Calculations on Pb3ZnSeTe3 (space group Amm2) with PET-OMAD-S (machine-learned potential) yield a unit cell volume (Z = 2) of 502.4 Å³.
With r2SCAN+D3(BJ), we obtain for In2SSe2 (space group P-3m1) a unit-cell volume (5 atoms) of 124.2 Å³.
With r²SCAN, we obtain for magnesium indium telluride (MgIn2Te4) (space group I-4) a conventional cell volume of 506.4 Å³ and a number of formula units Z of 2.
With rigid-ion Morse (force field), we obtain for anatase-type tin dioxide (space group I41/amd) a conventional cell volume (12 atoms) of 158.7 Å³.